Simulation summary

MgCu2Zn10 in Fmmm by DFT-r2SCAN => CIELAB lightness L* 90, CIE 1976 a* coordinate 1, colour coordinate b* 1, C* (CIELAB color) 1